hexagonal MoS<sub>2</sub>Se<sub>2</sub>Ta [P-6m2] / PBE+D3(BJ) / unit cell volume: 115.4 Å³ / number of atoms in the cell: 6
trigonal Bi<sub>2</sub>O<sub>2</sub>Se [P-3] / r²SCAN+D4 / volume of the unit cell: 306.9 Å³ / number of formula units Z: 3